First-principles data

compound	symmetry	theory	result
La2NiRhBi4	P-4m2	r2SCAN+rVV10	La-5d N(EF) per eV per La atom 0.62; La-4f N(EF) per eV per La atom 0.10; Ni-3d N(EF) per eV per Ni atom 1.13; Rh-4d N(EF) per eV per Rh atom 1.10; Bi-6s N(EF) per eV per Bi atom 0.026; Bi-6p N(EF) per eV per Bi atom 0.47
MgZr4SnC2	P-6m2	r2SCAN	Zr-4d N(EF) per eV per Zr atom 0.62; Sn-5s N(EF) per eV per Sn atom 0.015; Sn-5p N(EF) per eV per Sn atom 0.14; C-2p N(EF) per eV per C atom 0.075
cubic double perovskite Ba2CaReO6	-	r2SCAN	Ba-5d N(EF) per eV per Ba atom 0.094; Ca-3d N(EF) per eV per Ca atom 0.10; Re-5d N(EF) per eV per Re atom 1.91; O-2p N(EF) per eV per O atom 0.19
Fe5Si	Cmmm, no. 65	r2SCAN	Fe-3d N(EF) per eV per Fe atom 0.61; Si-3p N(EF) per eV per Si atom 0.24
Y7Zn	P4/mmm, no. 123	r2SCAN	Y-4d N(EF) per eV per Y atom 0.92; Zn-3d N(EF) per eV per Zn atom 0.013
CaRhIrSn2	P4/nmm, no. 129	r2SCAN	Ca-3d N(EF) per eV per Ca atom 0.33; Rh-4d N(EF) per eV per Rh atom 0.31; Ir-5d N(EF) per eV per Ir atom 0.49; Sn-5s N(EF) per eV per Sn atom 0.043; Sn-5p N(EF) per eV per Sn atom 0.39
V3NiC	P21/m, no. 11	r2SCAN	V-3d N(EF) per eV per V atom 0.96; Ni-3d N(EF) per eV per Ni atom 0.61; C-2p N(EF) per eV per C atom 0.067
CaIrSn5	P4/mmm, no. 123	r2SCAN	Ca-3d N(EF) per eV per Ca atom 0.11; Ir-5d N(EF) per eV per Ir atom 0.36; Sn-5s N(EF) per eV per Sn atom 0.077; Sn-5p N(EF) per eV per Sn atom 0.25